Simulation summary

## CaSiN2 [Pbca], Si vacancy, site 8c at 0.18 0.23 0.44, in the growth that favours it most
r²SCAN with HSE06 band edges results
formation energy (charge -3, Fermi level at VBM): 12.06 eV

## diamond-cubic silicon, Si-vacancy-assisted migration of Si-site Bi, charge state -1, unpaired electrons: 2
HSE06 results
remark: If the spin changes on the way, to 0 unpaired electrons, the barrier in r2SCAN could be as low as 1.65 eV; If the spin changes on the way, to 0 unpaired electrons, the barrier in HSE06 could be as low as 1.52 eV
ΔEm for 3D migration: 1.90 eV

## BaNiBiAs [P4/nmm]
r²SCAN+rVV10 results
unscreened free-carrier plasma energy ħω_p: 4.79 eV
lowest bare plasma energy over all polarisations: 1.05 eV
energy of the lowest-lying plasmon: 11.99 eV
plasmonic quality factor −ε1/ε2 at 633 nm: 0.73
solar absorptivity of the opaque material: 41 %

## silica [Cc]
HSE06+BSE results
lowest direct exciton binding energy: 1.371 eV
BSE refractive index at 589 nm: 1.534
lab value: refractive index = 1.47 (tridymite, at 589 nm, average over directions); SiO2 (α-quartz, P3121): exciton binding energy = 0.6 eV (single crystal, approximate, absorption edge minus first exciton peak)

## Tl2Y2Te3S [P3m1]
r²SCAN shifted to the HSE06 gap with spin–orbit coupling results
computed energy difference ΔE (absorption onset minus band gap): 1.50 eV
absorption threshold for vertical transitions at α = 10 μm⁻¹: 2.69 eV
absorption coefficient at 589 nm from direct transitions: 0.00 per μm
theoretical maximum power conversion efficiency of a 0.5 μm thick solar cell from direct absorption: 4.2 %

## Sc3Sb2Te [Immm], Sc vacancy hopping, path: the easiest that leads in all three directions
r²SCAN+rVV10 on a learned potential's paths results
energy barrier for 3D migration: 2.17 eV

## Na4LiFeF8 [Cmmm]
r²SCAN+U results
net magnetization: 0.36 μB/atom

## BaZnMoF7 [P21/c]
r2SCAN results
K0: 58 GPa